Calculated properties

| compound | symmetry | theory | lowest optical phonon frequency at Γ (imaginary shown as negative) [cm^-1] |
|---|---|---|---|
| Mg2HgZnSe4 | #160 | PET-OMat-S (machine-learned potential) | 25.38 |